K2Cu3Ge5O14 in #2 was studied in Boltzmann equation in r²SCAN+U+rVV10 (remark: without scattering by spins), where its smallest eigenvalue of the κ_lat tensor (r2SCAN+U+vdW, T = 300 K) equals 1.39 W/m·K, its phonon thermal conductivity anisotropy factor at room temperature (most over least conductive direction, vdW-corrected r2SCAN+U) equals 2.38 and its average lattice thermal conductivity at room temperature (dispersion-corrected r2SCAN+U) equals 2.42 W/m·K.